Calculated properties

rhombohedral Cd2 S3 Se1 Zn2 (R3m, #160)
functional: Stillinger-Weber (force field)
cell volume V (hexagonal axes): 553.7 Å³
number of atoms in the cell: 24

Na3As (P63/mmc)
functional: r²SCAN
cell volume V (Z = 2): 197.4 Å³
volume per atom: 24.68 Å³

monoclinic K2GdO3 (potassium gadolinium oxide) (P2/m, #10)
functional: r²SCAN
cell volume V (Z = 2): 208.3 Å³
volume per atom: 17.36 Å³

B1 sodium bromide
functional: AM05
cell volume: 218.9 Å³
number of atoms in the cell: 8
volume per atom: 27.36 Å³